Calculated properties

1. ZnPdZr [No. 71]: DFT-r2SCAN unscreened free-carrier plasma energy ħω_p 4.60 eV, smallest principal value of unscreened ħω_p 3.96 eV, energy of the lowest-lying plasmon 13.45 eV, plasmonic FOM (−Re ε/Im ε) at 633 nm 0.28, solar absorptivity of the opaque material 39 %, visible light transmittance of a 10 nm film 20 %
2. GaAl3P4 [P-43m], Ga vacancy: r²SCAN with HSE06 band edges (remark: further charges may be stable) 300 K emission peak width (FWHM) for capture of a VBM hole by the -2 charge state 0.23 eV
3. BaCaTe2 [Pmmn]: r²SCAN+rVV10 V/N 37.6 A^3/atom
4. MnCa2AsO6 [No. 11]: r²SCAN+U average partial charge on calcium by Bader partitioning 1.61 e, average partial charge on manganese by Bader partitioning 1.85 e, average partial charge on arsenic by Bader partitioning 2.84 e, average partial charge on oxygen by Bader partitioning -1.32 e
5. Zr3HfO8 [I-42m]: ωB97X theoretical bandgap 11.02 eV
6. Mn7H4P6O24 [No. 2]: r²SCAN+U single-crystal elastic constant C11 178 GPa, single-crystal elastic constant C12 69.0 GPa, single-crystal elastic constant C13 56.8 GPa, single-crystal elastic constant C22 167 GPa, single-crystal elastic constant C23 75.7 GPa, single-crystal elastic constant C33 134 GPa
7. GaScSr2S5 [No. 36], missing Ga atom: r²SCAN with HSE06 band edges no. of unpaired e⁻ (charge +3) 0.00, no. of unpaired e⁻ (charge +2) 1, no. of unpaired e⁻ (charge +1) 0.00, no. of unpaired e⁻ (charge -1) 0.00, no. of unpaired e⁻ (charge -2) 1, no. of unpaired e⁻ (charge -3) 0.00
8. Sn6CuY2 [No. 65], tin-119 Mössbauer spectra: DFT-r2SCAN ⟨δ⟩ relative to CaSnO3 or SnO2 2.17 mm/s
9. Co4Mn3Ge [No. 139]: DFT-r2SCAN V/N 11.5 A^3/atom
10. Ga3Ti [No. 221]: DFT-r2SCAN mean atoms-in-molecules (AIM) basin volume for Ti 11.2 Å3, mean atoms-in-molecules (AIM) basin volume for Ga 16.8 Å3
11. PtRuP [No. 216]: DFT-PBEsol V/N 14.2 A^3/atom
12. Ru4GaAl3 [Pmmm]: DFT-r2SCAN dNN(Ru–Al) 2.57 angstrom, dNN(Ru–Ga) 2.58 angstrom
13. BaLaCu2As2 [P-3m1]: PET-OMat-S (machine-learned potential) lowest ω_opt(Γ) (< 0 if imaginary) 72.00 cm-1
14. CuTiP2O8 [No. 11]: r²SCAN+U net magnetization 0.00 μ_B/atom
15. In3Rh2Sc2 [No. 12]: DFT-r2SCAN ε′(633 nm) 2.6, imaginary dielectric function ε2(633 nm) 15
16. MgSb2F8 [No. 12]: DFT-HSE06 theoretical bandgap 5.34 eV
17. Sr3CrB3O9 [No. 148]: r²SCAN+U single-crystal elastic constant C11 158 GPa, single-crystal elastic constant C12 57.3 GPa, single-crystal elastic constant C13 67.0 GPa, single-crystal elastic constant C33 232 GPa, single-crystal elastic constant C44 55.5 GPa, single-crystal elastic constant C14 1.2 GPa
18. ordered PbS0.2Te0.4Se0.4 [No. 44], +0.5% axial strain in the [010] direction: DFT-r2SCAN V/N 31.2 A^3/atom
19. NiLi2O2 [No. 36]: r²SCAN+U bulk modulus 108 GPa
20. C5H4AgF3N2O3S [No. 15]: r²SCAN+rVV10 energy spacing of the two uppermost valence bands 0.00 eV
21. K2Rb2SI2 [No. 139]: r²SCAN+rVV10 me* 0.40 m_e
22. RuCrF6 [No. 148]: r²SCAN+U shear modulus μ 37.9 GPa, Young's modulus (Y) 90.2 GPa, Poisson's coefficient ν 0.19, mass density 4.65 g/cm^3, bulk modulus of elasticity 45.5 GPa, universal anisotropy 3.6
23. Sr2SiSe4 [P21/m]: r²SCAN+rVV10 shifted to the HSE06 gap nb(589 nm) 2.41, refractive index at 589 nm normal to the bc plane 2.41, index of refraction along c at a wavelength of 589 nm 2.45
24. Pu2LaN4 [No. 36]: DFT-r2SCAN saturation magnetization 0.76 T